Computed values

PET-MAD-S 1.6+D3(BJ) (machine-learned potential) gives C6Cl6 (space group P21/c) a cell volume V (Z = 2) of 440.8 Å³ and a volume per atom of 18.37 Å³.

AM05 gives K2BaGeO4 (space group I-4, #82) a volume of the unit cell of 325.8 Å³ and a number of atoms in the cell of 16.

DFT-r2SCAN gives BaRh2B2H (space group I4/mmm, #139) a unit cell volume (Z = 2) of 167.0 Å³ and a volume per atom of 13.92 Å³.

vdW-DF-cx gives Ca2RuPtO6 (space group C2/m, #12) a unit cell volume (Z = 2) of 225.6 Å³.